DFT results

[r2SCAN] MgZnZrO4 (magnesium zinc zirconium oxide) in Imma, T = 600 K: phonon frequency at 50% of cumulative κ_lat (grain size 100 nm) = 83 cm^-1, phonon frequency at 90% of cumulative κ_lat (grain size 100 nm) = 259 cm^-1
[r²SCAN+U] Ca5CoO6 (calcium cobalt oxide) in C2/m, T = 300 K: phonon frequency at 50% of cumulative κ_lat (grain size 100 nm) = 145 cm^-1, phonon frequency at 90% of cumulative κ_lat (grain size 100 nm) = 369 cm^-1
[r²SCAN+U] MnB2O4 in C2/c, at 600 K: phonon frequency at 50% of cumulative κ_lat (grain size 100 nm) = 207 cm^-1, phonon frequency at 90% of cumulative κ_lat (grain size 100 nm) = 706 cm^-1
[r²SCAN+U] MoPO4 in Cmcm, T = 600 K: phonon frequency at 50% of cumulative κ_lat (grain size 100 nm) = 105 cm^-1, phonon frequency at 90% of cumulative κ_lat (grain size 100 nm) = 242 cm^-1
[r2SCAN] Ba3Cu2O5 in Immm, at 300 K: phonon frequency at 50% of cumulative κ_lat (grain size 100 nm) = 76 cm^-1, phonon frequency at 90% of cumulative κ_lat (grain size 100 nm) = 242 cm^-1
[r²SCAN+rVV10] Sr4Se3S in R-3m, at 300 K: phonon frequency at 50% of cumulative κ_lat (grain size 100 nm) = 79 cm^-1, phonon frequency at 90% of cumulative κ_lat (grain size 100 nm) = 124 cm^-1
[r2SCAN] Pt2GaCrO8 in Cmmm, at 300 K: phonon frequency at 50% of cumulative κ_lat (grain size 100 nm) = 125 cm^-1, phonon frequency at 90% of cumulative κ_lat (grain size 100 nm) = 237 cm^-1
[r2SCAN] ordered Mg0.5Zn0.5O in Pna2_1, T = 300 K: phonon frequency at 50% of cumulative κ_lat (grain size 100 nm) = 97 cm^-1, phonon frequency at 90% of cumulative κ_lat (grain size 100 nm) = 233 cm^-1
[r²SCAN+rVV10] Sr3AlP3 (strontium aluminum phosphide) in Pnma, T = 300 K: phonon frequency at 50% of cumulative κ_lat (grain size 100 nm) = 63 cm^-1, phonon frequency at 90% of cumulative κ_lat (grain size 100 nm) = 184 cm^-1
[r2SCAN] CuVO3F in P-1, T = 300 K: phonon frequency at 50% of cumulative κ_lat (grain size 100 nm) = 109 cm^-1, phonon frequency at 90% of cumulative κ_lat (grain size 100 nm) = 369 cm^-1
[r2SCAN] lithium sodalite (Li4Al3Si3O12Cl), T = 600 K: phonon frequency at 50% of cumulative κ_lat (grain size 100 nm) = 72 cm^-1, phonon frequency at 90% of cumulative κ_lat (grain size 100 nm) = 240 cm^-1
[r²SCAN+rVV10] HgGa4As4Se in R3m, at 300 K: phonon frequency at 50% of cumulative κ_lat (grain size 100 nm) = 80 cm^-1, phonon frequency at 90% of cumulative κ_lat (grain size 100 nm) = 159 cm^-1
[r²SCAN+U] MgNiO3 (magnesium nickel oxide) in R-3, T = 300 K: phonon frequency at 50% of cumulative κ_lat (grain size 100 nm) = 153 cm^-1, phonon frequency at 90% of cumulative κ_lat (grain size 100 nm) = 322 cm^-1
[r²SCAN+rVV10] ZnAl4S7 (zinc aluminum sulfide) in Pmn2_1, T = 300 K: phonon frequency at 50% of cumulative κ_lat (grain size 100 nm) = 58 cm^-1, phonon frequency at 90% of cumulative κ_lat (grain size 100 nm) = 199 cm^-1
[r2SCAN] half-Heusler TiCoSb in F-43m, at 300 K: phonon frequency at 50% of cumulative κ_lat (grain size 100 nm) = 108 cm^-1, phonon frequency at 90% of cumulative κ_lat (grain size 100 nm) = 225 cm^-1
[r2SCAN] NdBi2O4I in P4/mmm, T = 600 K: phonon frequency at 50% of cumulative κ_lat (grain size 100 nm) = 69 cm^-1, phonon frequency at 90% of cumulative κ_lat (grain size 100 nm) = 305 cm^-1